Calculated properties

crystal; method; unit cell volume [Å³]; number of formula units Z
scrutinyite-type SnO2; vdW-DF-cx; 148.1; 4